r²SCAN run on CsAlTiO4 (Pna21) finished: self-trapping energy EST of a hole = 0.67 eV, depth of the hole polaron level = 1.72 eV